| Formula | Space group | Method | Modulus of rigidity [GPa] | Young's modulus (Y) [GPa] | ν | Mass density [g/cm3] | Inverse volume compressibility [GPa] | Universal elastic anisotropy index |
|---|---|---|---|---|---|---|---|---|
| Y2Ni3RhGa4 | P-4m2, #115 | DFT-r2SCAN | 39.2 | 107 | 0.36 | 7.48 | 127 | 0.59 |